Computed values

Q: What does r2SCAN+rVV10 give for I-42m Cu2CdGeSe4(001) on I41/amd BaCu2O2(001)?
A: The work of separation is 1.07 J/m², the shortest distance across is 1.90 Å and the interface dipole is 1.41 eV.

Q: What does r2SCAN meta-GGA give for Na3Mg2RhO6 (C2/m)?
A: The mean Bader basin volume (Na) is 7.6 Å³, the mean Bader basin volume (Mg) is 4.6 Å³, the mean Bader basin volume (Rh) is 10.4 Å³ and the mean Bader basin volume (O) is 14.1 Å³.

Task: estimate the r2SCAN meta-GGA result for Sc3Pd4Ga2 (C2/m).
Answer: plasma frequency 3.29 eV, rms Fermi velocity 4.01 ×10⁵ m/s, resistivity times mean free path 20.0 ×10⁻¹⁶ Ω m², lowest plasma frequency 2.43 eV, highest plasma frequency 4.28 eV and resistivity times mean free path along best axis 12.9 ×10⁻¹⁶ Ω m²

Q: What does PET-OMat-S (machine-learned potential) give for Sc6ZnS2 (P-62m)?
A: The lowest optical phonon at the zone centre (negative if imaginary) is 52.28 cm⁻¹.

Q: What does r2SCAN meta-GGA give for D023 ZrAl3 (I4/mmm)?
A: The states at the Fermi level per eV per atom of its element (Zr 4d) is 0.55 and the states at the Fermi level per eV per atom of its element (Al 3p) is 0.10.

Q: What does r2SCAN+D3(BJ) give for SnGeSe4 (C2/m) (-0.75% (100) biaxial strain)?
A: The lowest optical phonon at the zone centre (negative if imaginary) is 70.59 cm⁻¹.

Q: What does r2SCAN meta-GGA give for Ba2MgIn2 (C2/m)?
A: The resistivity times mean free path along worst axis is 48.8 ×10⁻¹⁶ Ω m².

Q: What does r2SCAN+U give for Ba2LaMoO6 (P21/c)?
A: The shear modulus is 41.1 GPa, the Young's modulus is 111 GPa, the Poisson ratio is 0.35, the density is 6.29 g/cm³, the hydrostatic bulk modulus is 127 GPa and the universal anisotropy index is 0.70.

Q: What does r2SCAN+rVV10 give for CdSnSbAs (R3m)?
A: The field gradient Vzz (Cd) is 14.3 ×10²¹ V/m², the field gradient's asymmetry (Cd) is 0.00, the field gradient Vzz (Sn) is -9.38 ×10²¹ V/m², the field gradient's asymmetry (Sn) is 0.00, the field gradient Vzz (Sb) is -15.8 ×10²¹ V/m² and the field gradient's asymmetry (Sb) is 0.00.

Task: estimate the r2SCAN meta-GGA result for Ba2Pd4Sn3Bi (P-4m2).
Answer: states at Fermi level with spin-orbit coupling 0.55 per eV per atom

Q: What does r2SCAN meta-GGA give for VMo2 (P21/m)?
A: The formation energy is -0.09 eV per atom.

Task: estimate the r2SCAN+U+rVV10 result for Tl2SrFeCl6 (P21/c).
Answer: field gradient Vzz (Fe) 20.1 ×10²¹ V/m² and field gradient's asymmetry (Fe) 0.04

Task: estimate the r2SCAN+rVV10 result for TaVSe3 (C2/m).
Answer: magnetic moment 0.00 μB per atom

Q: What does r2SCAN+rVV10 give for amorphous Hf–Si–Al–Zr–O (19.4 at.% Hf, 9.2 at.% Si, 3.7 at.% Al, 1.7 at.% Zr and 66 at.% O) (remark: a learned potential made the glass)?
A: The density is 6.646 g/cm³, the Young's modulus is 129.924 GPa, the mean coordination of the cations is 5.468, the mean bond length is 1.982 Å and the formation energy is -3.439 eV/atom.

Task: estimate the HSE12s result for sulfur at the tellurium position (S_Te) in Sc2SbTe (P4/mmm) (on 1 of 8 sublattice sites) (remark: doubtful).
Answer: density of states within about 0.4 eV of the Fermi level 0.359 states/eV per atom

Task: estimate the HSE06 hybrid DFT result for vanadium at the lanthanum position in LaAgOTe (P4/nmm).
Answer: transition level above valence band (0/-1) 0.78 eV, transition level below conduction band (0/-1) 1.61 eV, transition level above valence band (-1/-2) 2.25 eV and transition level below conduction band (-1/-2) 0.15 eV

Task: estimate the r2SCAN meta-GGA result for the (001) surface of BeGeP2 (I-42d).
Answer: surface energy 1.25 J/m²

Q: What does PET-OMat-S (machine-learned potential) give for β-Ag2CdI4 (I-42m) (-1.2% (100) biaxial strain)?
A: The lowest optical phonon at the zone centre (negative if imaginary) is 27.03 cm⁻¹.

Q: What does r2SCAN+rVV10 give for NaTlUS3 (P21/m)?
A: The electrons per atom (filled shells, S 3p) is 4.6 and the band centre from the Fermi level (filled shells, S 3p) is -3.13 eV.

Task: estimate the HSE06 hybrid DFT result for a zinc vacancy (V_Zn) in ZnAs2 (P21/c) (4e site (0.08, 0.25, 0.39)) (remark: further charges may be stable).
Answer: transition level above valence band (-1/-2) 0.76 eV and transition level below conduction band (-1/-2) 0.16 eV

Q: What does r2SCAN meta-GGA give for RhAgZn6 (Pmm2)?
A: The states at the Fermi level per eV per atom of its element (Rh 4d) is 0.51, the states at the Fermi level per eV per atom of its element (Ag 4d) is 0.038 and the states at the Fermi level per eV per atom of its element (Zn 3d) is 0.006.

Q: What does r2SCAN meta-GGA give for MnAu2 (I4/mmm)?
A: The states at Fermi level with spin-orbit coupling is 0.32 per eV per atom.

Task: estimate the DFT (PBEsol) result for PdAuZn (Cm).
Answer: lowest optical phonon at the zone centre (negative if imaginary) 70.75 cm⁻¹

Task: estimate the r2SCAN meta-GGA result for Y3Co2Sn7 (Cmmm).
Answer: states at the Fermi level 0.54 per eV per atom